We ran r2SCAN on rhombohedral ordered Cd$_{0.75}$Hg$_{0.25}$S (R3m) and found that its cell volume V (hexagonal axes, 24 atoms) is 615.1 Å³.